Computed values

monoclinic Ni2AgAuSe8 (space group No. 12) by PBEsol+DMFT -> coefficient of the T-linear term in the electronic heat capacity 16.84 mJ/(mol K²)
AuCu3-type ScIn3 (space group Pm-3m) by r²SCAN, harmonic, at constant volume -> harmonic vibrational heat capacity at 298 K calculated with r2SCAN 97.2 J/(mol K)
monoclinic Ba6Y3Cu6Co3O22 (space group No. 10) by r²SCAN+U -> ΔE_hull 27 meV per atom, total DOS at the Fermi energy 0.10 per eV per atom, unenhanced Sommerfeld coefficient γ 9.2 mJ/(mol K²), density ρ 6.36 g/cm³
tetragonal Sr6Bi3O2 (space group No. 139) by r²SCAN+rVV10 -> vibrational entropy S_vib at T = 50 K 77 J/(mol K), vibrational entropy S_vib at T = 100 K 192 J/(mol K), vibrational entropy S_vib at T = 200 K 352 J/(mol K), vibrational entropy S_vib at T = 298 K 454 J/(mol K), vibrational entropy S_vib at T = 600 K 641 J/(mol K), vibrational entropy S_vib at T = 1000 K 780 J/(mol K)